First-principles data

r2SCAN+DMFT at 600 K predicts that Cu8GeSi3O16 (space group P-4m2) (double counting: following, bands: r2scan, kelvin: 600) has a proportion of states on the magnetic ions at the poorer edge of the DMFT band gap, defined as 0 if the gap is absent or set by a broad band of 45 %.
PBEsol+DMFT at 600 K with a fixed double counting predicts that Ti4Mn3Pt intermetallic (space group Pmmm) has a proportion of states on the magnetic ions at the poorer edge of the DMFT band gap, defined as 0 if the gap is absent or set by a broad band of 0.00 % and a mean long-time local moment on manganese in dynamical mean-field theory of 0.32 μB.